With DFT (r2SCAN), we obtain for C2GaHf4P [P-6m2] an unscreened Drude plasma energy of 4.02 eV, a minimum unscreened ħω_p over polarizations of 1.53 eV, a lowest plasmon excitation energy of 19.56 eV, a percentage of solar radiation absorbed by an opaque slab of 50 %, a visible light transmission (VLT) through a 10 nm film of 32 % and a bandwidth of hyperbolic dispersion of 0.00 eV. Calculations on GeP3Pd4Sr2 [P-4m2] with DFT (r2SCAN) yield an unscreened Drude plasma energy of 4.33 eV, a minimum unscreened ħω_p over polarizations of 3.49 eV, a lowest plasmon excitation energy of 15.11 eV, a Q_LSP (−ε′/ε″) at 633 nm of 0.81, a percentage of solar radiation absorbed by an opaque slab of 39 % and a visible light transmission (VLT) through a 10 nm film of 46 %. Calculations on EuIr2B2 [Fddd] with DFT (r2SCAN) yield an unscreened Drude plasma energy of 2.50 eV, a minimum unscreened ħω_p over polarizations of 2.02 eV, a lowest plasmon excitation energy of 16.19 eV, a percentage of solar radiation absorbed by an opaque slab of 53 %, a visible light transmission (VLT) through a 10 nm film of 36 % and a bandwidth of hyperbolic dispersion of 0.00 eV. With DFT (r2SCAN), we obtain for Ge4Ir2Pt [C2/m] an unscreened Drude plasma energy of 3.90 eV, a minimum unscreened ħω_p over polarizations of 2.54 eV, a lowest plasmon excitation energy of 19.59 eV, a percentage of solar radiation absorbed by an opaque slab of 52 %, a visible light transmission (VLT) through a 10 nm film of 24 % and a bandwidth of hyperbolic dispersion of 0.15 eV. Calculations on AlRh2Zn [P4/mmm] with DFT (r2SCAN) yield an unscreened Drude plasma energy of 6.04 eV, a minimum unscreened ħω_p over polarizations of 5.73 eV, a lowest plasmon excitation energy of 19.40 eV, a Q_LSP (−ε′/ε″) at 633 nm of 0.04, a percentage of solar radiation absorbed by an opaque slab of 42 % and a visible light transmission (VLT) through a 10 nm film of 30 %. With DFT (r2SCAN), we obtain for SrAgAu2Ga [I-4m2] an unscreened Drude plasma energy of 5.26 eV, a minimum unscreened ħω_p over polarizations of 4.55 eV, a lowest plasmon excitation energy of 9.60 eV, a Q_LSP (−ε′/ε″) at 633 nm of 1.2, a percentage of solar radiation absorbed by an opaque slab of 30 % and a visible light transmission (VLT) through a 10 nm film of 34 %. With DFT (r2SCAN), we obtain for AsAuSc2 [Cmcm] an unscreened Drude plasma energy of 3.13 eV, a minimum unscreened ħω_p over polarizations of 1.21 eV, a lowest plasmon excitation energy of 14.46 eV, a percentage of solar radiation absorbed by an opaque slab of 52 %, a visible light transmission (VLT) through a 10 nm film of 28 % and a bandwidth of hyperbolic dispersion of 0.16 eV.